DFT results

F1 Rh1 Se1 in No. 156, electrons in the conduction band | HSE06 + spin-orbit coupling | peak thermoelectric power factor per relaxation time at 300 K 6.4 ×10¹⁰ W/(m K² s) | peak thermoelectric power factor per relaxation time at 600 K 29 ×10¹⁰ W/(m K² s) | peak thermoelectric power factor per relaxation time at 900 K 60 ×10¹⁰ W/(m K² s)
PbS (lead sulfide) in No. 63, hole carriers | HSE06 + spin-orbit coupling | (S²σ/τ)_max at T = 300 K subject to abs(S) ≥ 100 μV/K 14 ×10¹⁰ W/(m K² s)